Computed values

According to r2SCAN, from the elastic constants, NaReO4 (space group I41/a) has a polycrystalline P-wave velocity V_P of 3.13 km/s, a transverse elastic wave velocity v_t of the polycrystalline material of 1.71 km/s and a Debye temperature (T_D) derived from the elastic tensor of 236 K.